DFT results

Within r2SCAN+rVV10, monoclinic NbOI<sub>2</sub>Br (C2, No. 5) is found to have a unit cell volume (20 atoms) of 595.4 Å³ and a volume per atom of 29.77 Å³. Within r2SCAN+rVV10, tetragonal AgCu<sub>2</sub>SbS<sub>4</sub> (I-42m, No. 121) is found to have a cell volume V of 328.5 Å³ and a number of atoms in the cell of 16. rhombohedral NaCdF<sub>3</sub> (R3c, No. 161) was studied in DFT (PBEsol), where its unit-cell volume (hexagonal axes, Z = 6) equals 432.1 Å³ and its volume per atom equals 14.40 Å³. rhombohedral ordered ZnTe<sub>0.2</sub>Se<sub>0.8</sub> (R3m, No. 160) was studied in r2SCAN+rVV10, where its volume of the conventional unit cell (hexagonal axes) equals 705.9 Å³ and its number of atoms in the cell equals 30.